{"compound": "KCuTe", "space_group": "P-6m2", "method": "r2SCAN+rVV10", "shortest Cu–Te bond length [angstrom]": 2.55, "shortest K–Cu bond length [angstrom]": 3.57}
{"compound": "RbC2AsO6", "space_group": "C2/c", "method": "r²SCAN", "shortest C–O bond length [angstrom]": 1.22, "shortest As–O bond length [angstrom]": 1.86, "shortest Rb–O bond length [angstrom]": 2.89}
{"compound": "Sr3Mg2Bi4", "space_group": "C2/m", "method": "r2SCAN+rVV10", "shortest Mg–Bi bond length [angstrom]": 2.91, "shortest Sr–Bi bond length [angstrom]": 3.41}
{"compound": "Sr3Ge2As4", "space_group": "C2/c", "method": "r2SCAN+rVV10", "shortest Ge–As bond length [angstrom]": 2.39, "shortest Sr–As bond length [angstrom]": 3.13}